{"compound": "ZrTaAl", "space_group": "Imma", "method": "DFT (r2SCAN)", "permittivity at 633 nm (ε1)": -0.79, "permittivity at 633 nm (ε2)": 21}
{"compound": "K2EuSiSe5", "space_group": "P21/c", "method": "RPBE", "magnetic moment [μB per atom]": 0.8}
{"compound": "CaLaBiO", "space_group": "P4/nmm", "method": "r²SCAN+rVV10", "states at Fermi level with spin-orbit coupling [per eV per atom]": 0.13}
{"compound": "Hf4ZnSnN2", "space_group": "P-6m2", "method": "DFT (r2SCAN)", "calculated band gap [eV]": 0.0}
{"compound": "coesite (silica)", "space_group": "C2/c", "system": "F(O), 8f site at (0.21, 0.46, 0.98)", "method": "DD-RSH-CAM", "transition level above valence band (+1/0) [eV]": 7.34, "transition level below conduction band (+1/0) [eV]": 3.17, "transition level above valence band (0/-1) [eV]": 7.74, "transition level below conduction band (0/-1) [eV]": 2.77}
{"compound": "Hf5MnZn4", "space_group": "P4/mmm", "method": "DFT (r2SCAN)", "plasma energy (a) [eV]": 3.0, "plasma energy (c) [eV]": 1.3}
{"compound": "KMg4Mn6O15", "space_group": "Im-3m", "method": "r²SCAN + spin-orbit coupling", "orbital moments (spins along a, Mn) [μB]": -0.013}
{"compound": "EuGa", "space_group": "C2/m", "method": "DFT (r2SCAN)", "reflectance (450 nm) [%]": 46, "reflectance (550 nm) [%]": 52, "reflectance (633 nm) [%]": 54, "reflectance (650 nm) [%]": 54}
{"compound": "Ba6Ca2Ru3TaO18", "space_group": "Cm", "method": "r²SCAN shifted to the HSE06 gap", "calculated onset above band gap [eV]": 0.20, "onset of direct absorption at 10 per μm [eV]": 3.04, "direct absorption at 589 nm [per μm]": 0.00, "efficiency of an ideal solar cell 0.5 μm thick by direct absorption [%]": 6.7}
{"compound": "Pd9CuAl2", "space_group": "P4/mmm", "method": "DFT (r2SCAN)", "colour CIELAB (L*)": 84, "colour CIELAB (a*)": -1, "colour CIELAB (b*)": 5, "colour CIELAB (C*)": 6}
{"compound": "Rb2Na3ReO6", "space_group": "C2/m", "system": "Ba(Rb)", "method": "r²SCAN with HSE06 band edges", "remark": "further charges may be stable", "zero phonon line (hole capture at charge 0) [eV]": 2.56, "relaxation energy (hole capture at charge 0) [eV]": 0.84, "mean phonon energy (hole capture at charge 0) [meV]": 73, "classical barrier to nonradiative capture (hole capture at charge 0) [eV]": 0.88, "emission peak if radiative (hole capture at charge 0) [eV]": 1.72}
{"compound": "Nb8FeCo7Si8", "space_group": "P-4m2", "system": "dopants on mutually distant sites", "method": "PBEsol+DMFT", "largest lasting moment of a d shell in the paramagnet [μB]": 0.550, "largest instantaneous moment of a d shell [μB]": 1.721}
{"compound": "Ti5Si4(001) (P41212)/SrPo(100) (Fm-3m)", "method": "r²SCAN+rVV10 with HSE06 band edges", "remark": "this method failed a lab check: a barrier's change between two metals on one substrate", "electron barrier [eV]": 0.82}
{"compound": "Au3In2Sn", "space_group": "P21/m", "method": "DFT (r2SCAN)", "plasma frequency [eV]": 6.56, "rms Fermi velocity [×10⁵ m/s]": 9.99, "resistivity times mean free path [×10⁻¹⁶ Ω m²]": 12.0, "lowest plasma frequency [eV]": 5.97, "highest plasma frequency [eV]": 7.10, "resistivity times mean free path along best axis [×10⁻¹⁶ Ω m²]": 10.4}
{"compound": "YBrF2", "space_group": "R-3m", "method": "r²SCAN+rVV10", "exfoliation energy [meV/Å²]": 13.2, "exfoliation energy [meV/atom]": 22, "layer ionisation energy [eV]": 7.99, "layer electron affinity [eV]": 2.48, "layer thickness between outermost nuclei [Å]": 7.26}
{"compound": "C12H13Fe2NO6S2", "space_group": "P-1", "system": "57Fe Mössbauer resonance", "method": "r²SCAN+rVV10", "mean isomer shift against α-iron [mm/s]": -0.21}